DFT results

- barium zinc diphosphate in P-1: r2SCAN + spin-orbit coupling valence-band spin splitting 0.00 meV, valence-band spin-splitting strength αv 0.00 eV Å, conduction-band spin splitting Δc 0.00 meV, spin-splitting parameter α of the conduction band 0.00 eV Å
- Cu2MgO4 in Imma: r²SCAN Drude plasma frequency 1.89 eV, root-mean-square Fermi velocity 2.03 ×10⁵ m/s, bulk resistivity × electron mean free path 29.9 ×10⁻¹⁶ Ω m², minimum plasma energy ħω_p 0.81 eV, maximum Drude plasma frequency 2.28 eV, figure of merit ρλ along the optimal transport axis 20.5 ×10⁻¹⁶ Ω m²
- Ba2YAlO5 in P21/c: r²SCAN minimum aluminum–oxygen bond distance d_min 1.76 Å, minimum yttrium–oxygen bond distance d_min 2.18 Å, minimum barium–oxygen bond distance d_min 2.66 Å
- TlRu(HF2)F4 in P1: r²SCAN magnitude of the Ru spin magnetic moment with spin-orbit coupling 1.10 Bohr magnetons
- YSc2N3 in P-3m1: r2SCAN with HSE06 band edges p-type doping limit above the VBM -0.11 eV, n-type doping limit (E_CBM − EF) -2.21 eV
- MgGa2 in Pbam: r²SCAN magnetic moment per atom 0.00 μ_B/atom
- TaMnIrAl in F-43m: r²SCAN vib. free energy (50 K) 40 meV/atom, vib. free energy (100 K) 38 meV/atom, vib. free energy (200 K) 25 meV/atom, vib. free energy (298 K) 2 meV/atom, vib. free energy (600 K) -111 meV/atom, vib. free energy (1000 K) -319 meV/atom
- FeAlSi in P4mm: r²SCAN shear modulus 84 GPa, E-modulus 202 GPa
- LiPd2Au5 in I4/mmm: r²SCAN mean Bader charge on lithium atoms 0.88 e, mean Bader charge on palladium atoms 0.05 e, mean Bader charge on gold atoms -0.19 e
- Li2MgZnCl6 in R3: r²SCAN calculated energy band gap 4.86 eV
- Li2Sr2PSb in P-6m2: PBEsol reciprocal of the direction-averaged inverse hole effective mass 0.259 m_e, modulus of rigidity (Hill average) 32.00 GPa, Young's modulus (Voigt–Reuss–Hill average) 76.07 GPa, second-order elastic constant C11 91.99 GPa, second-order elastic constant C12 20.98 GPa
- Te2SeO7 in Pmn21: r²SCAN atomic volume 15.7 Å3/atom
- Ca2Co2BSi in Immm, (100) plane strained biaxially by -1%: PET-OMAD-S (machine-learned potential) lowest optical phonon frequency at Γ (imaginary shown as negative) 82.49 cm^-1
- OsSbTe in P21/c: r²SCAN average self-force constant of Os 286 N/m, average self-force constant of Sb 185 N/m, average self-force constant of Te 228 N/m
- P-3m1 BaMg2As2(0001) deposited on P63mc ZnO(11-20): r2SCAN+rVV10 with HSE06 band edges VBO (BaMg2As2 − ZnO) 1.73 eV, CBO (BaMg2As2 − ZnO) 0.778 eV
- tin ditelluride in Pbca: r2SCAN+rVV10 wavelength at the reflectance minimum 570 nm, dip reflectance 39 %
- Y2Fe2Al2C in C2/m: r²SCAN per-atom electron population of the occupied C(2p) states 3.4, occupied C 2p band centre relative to EF -3.23 eV
- Cs2Rb4Au2O in I4/mmm: r²SCAN ρλ along the worst axis 41.2 ×10⁻¹⁶ Ω m²
- nickel aluminum oxide in I41/amd, substitutional Ta on the Al site (TaAl), on 1 of 8 sublattice sites: rev-vdW-DF2 (remark: doubtful: it includes the strain energy of another functional's geometry) substitutional energy 1.43 eV
- C14H24CuN2O10S4 in P-1: HSE06 magnitude of the largest Cu magnetic moment within atomic spheres 0.75 Bohr magnetons
- La2CuN3 in Immm: r2SCAN+rVV10 largest atom-resolved magnetic moment 0.15 Bohr magnetons, net magnetization 0.04 T, modulus of the electron spin polarization P(EF) 75 %, energy by which FM order is favored over the best competing order 10.1 meV per magnetic atom
- ordered NbSe0.5S0.5 in Pmm2, Pmm2 chemical order, 50% hetero-pairs: SevenNet-l3i5 (machine-learned potential) relative energy vs. the Pmm2 ordering with 25% heteroatomic pairs -18.98 meV/atom
- ordered Ti3Te1.5Se0.5 in Amm2: rVV10 compression modulus 50 GPa
- VNi15Sb4 in P4/mmm: r²SCAN net magnetization 0.078 T, P(EF) 5 %
- MnCoGa2 in P4/mmm: r2SCAN + spin-orbit coupling orbital moment per Co atom (M ∥ a) 0.028 Bohr magnetons
- ZnMo2O4 in P-1: r2SCAN+U compression modulus 154 GPa
- P-3m1 Ge2Sb2Te5(0001) contacted by Fddd TiSi2(010): r2SCAN+rVV10 with HSE06 band edges (remark: this method failed a lab check: a barrier's change between two metals on one substrate) barrier height ΦBn 0.27 eV, barrier height ΦBp 0.07 eV
- V5Rh6Zn in Immm: r²SCAN electric field gradient Vzz at Zn 1.26 ×10²¹ V/m², EFG asymmetry (Zn) 0.03, Zn quadrupolar coupling constant CQ (absolute value) 3.72 MHz, highest ν_NQR(Zn) 1.12 MHz
- bismuth orthoborate in P21/c, substitutional F on the O site (FO), 4e position (0.17, 0.62, 0.47), grown under conditions most conducive to this defect: r2SCAN with HSE06 band edges (remark: further charges may be stable) E_form at the VBM (q = +1) -1.01 eV, E_form at the VBM (q = 0) 2.22 eV, E_form at the VBM (q = -1) 5.34 eV
- Sr2Pt7AlAs3 in I-4m2: r²SCAN width of the hyperbolic region 0.00 eV, mean imaginary part of the interband dielectric function from 800 to 2500 nm 37
- Co2AgS4 in Fd-3m, at 7.5 GPa: r²SCAN atomic volume 15.4 Å3/atom
- Mg8Ni2Pt in C2/m: r²SCAN electronic density of states at the Fermi level N(EF) 0.38 per eV per atom